At the WC level, Mg$_3$Zn$_3$S$_2$Se$_2$Te$_2$ [No. 5] (remark: doubtful) shows a hole mass (harmonic mean over directions) of 0.372 m_e.
According to SOGGA11, OsCuC$_5$N$_6$O [No. 107] has a hole mass (harmonic mean over directions) of 2.355 m_e, a largest spin moment on one atom of 0.680 μB and a median energy of the optical transitions of 6.241 eV.
At the r²SCAN+D4 level, InGa$_3$Al$_3$As$_7$ [No. 160] (ε$_{biax}$ = -2.25% in the (0001) plane) shows a hole mass (harmonic mean over directions) of 0.268 m_e, an energy relative to the unstrained cell of 12.65 meV/atom and a mean in-plane stress, positive in tension of -3.997 GPa.
At the mBEEF level, Ag3TaS2Te2 [C2] shows a hole mass (harmonic mean over directions) of 0.778 m_e.
At the optPBE-vdW level, LiZnBO$_3$ [No. 2] (remark: doubtful) shows a hole mass (harmonic mean over directions) of 2.669 m_e.
At the r2SCAN level, Be$_2$C$_3$ [No. 58] shows a hole mass (harmonic mean over directions) of 0.891 m_e.
According to PBEsol, ScInS$_2$ [No. 194] (ε$_{biax}$ = -0.5% in the (10$\bar{1}$0) plane) (remark: doubtful: the gap is so narrow that the bands may be inverted) has a hole mass (harmonic mean over directions) of 0.249 m_e.
According to PBEsol, Cu2CdSiSSe3 [Cm] has a hole mass (harmonic mean over directions) of 0.259 m_e, a shear modulus (Hill average) of 26.75 GPa, a Young's modulus (Hill average) of 71.55 GPa, a highest zone-centre vibration of the computed cell of 454.5 cm⁻¹, a Poisson's ratio (Hill average) of 0.338 and a longitudinal speed of sound in a polycrystal of 4.539 km/s.
At the MVS level, Pb$_5$GeO$_8$ [No. 2] shows a hole mass (harmonic mean over directions) of 1.260 m_e and a median energy of the optical transitions of 5.898 eV.
According to PBEsol, In$_2$MoWN$_6$ [No. 146] has a hole mass (harmonic mean over directions) of 0.920 m_e, a shear modulus (Hill average) of 67.51 GPa, a Young's modulus (Hill average) of 179.5 GPa, an elastic constant C11 of 339.1 GPa and an elastic constant C12 of 153.8 GPa.
According to BEEF-vdW, CdAu2F8 [C2/m] (remark: doubtful) has a hole mass (harmonic mean over directions) of 3.970 m_e.
According to TM, Ta$_3$V$_3$N$_{10}$ [No. 38] (ε$_{biax}$ = -0.5% in the (001) plane) has a hole mass (harmonic mean over directions) of 0.400 m_e.
According to PBEsol, defect chalcopyrite CdAl$_2$S$_4$ (remark: doubtful) has a hole mass (harmonic mean over directions) of 1.967 m_e.
At the r²SCAN+D3(BJ) level, ZrS2 [R-3m] shows a hole mass (harmonic mean over directions) of 0.795 m_e.
At the r2SCAN level, Ca$_2$PI [No. 164] shows a hole mass (harmonic mean over directions) of 0.875 m_e.
According to PBEsol, pyrite-type GeN$_2$ (ε_[111] = -1%, uniaxial) (remark: doubtful) has a hole mass (harmonic mean over directions) of 0.486 m_e.
According to OFR2, CdZn3S2Se2 [Amm2] has a hole mass (harmonic mean over directions) of 0.337 m_e.
According to rVV10, ordered BCl$_{1.5}$I$_{1.5}$ [No. 174] (remark: doubtful) has a hole mass (harmonic mean over directions) of 1.752 m_e.
According to PBEsol, CdZn$_2$HgTe$_4$ [No. 82] has a hole mass (harmonic mean over directions) of 0.106 m_e.
According to LDA, MgCd$_2$ZnTe$_4$ [No. 8] has a hole mass (harmonic mean over directions) of 0.292 m_e, a shear modulus (Hill average) of 13.15 GPa, a Young's modulus (Hill average) of 36.25 GPa, a highest zone-centre vibration of the computed cell of 284.6 cm⁻¹, a Poisson's ratio (Hill average) of 0.378 and a longitudinal speed of sound in a polycrystal of 3.488 km/s.
According to PBEsol, GaB$_4$As$_2$P$_2$Sb [No. 1] has a hole mass (harmonic mean over directions) of 0.255 m_e, a shear modulus (Hill average) of 101.9 GPa, a Young's modulus (Hill average) of 240.1 GPa, a highest zone-centre vibration of the computed cell of 721.5 cm⁻¹, an energy of mixing from GaB4P4Sb and GaB4As4Sb in the I-4 structure of 2.372 meV/atom and a Poisson's ratio (Hill average) of 0.178.
According to WC, Cs$_2$LiNF$_6$ [No. 225] (remark: doubtful) has a hole mass (harmonic mean over directions) of 5.334 m_e.
At the LAK level, SrLa$_2$ZrO$_6$ [No. 148] shows a hole mass (harmonic mean over directions) of 1.769 m_e.
At the r²SCAN+D3(BJ) level, ZnSiO$_3$ [No. 62] shows a hole mass (harmonic mean over directions) of 1.963 m_e and a median energy of the optical transitions of 12.80 eV.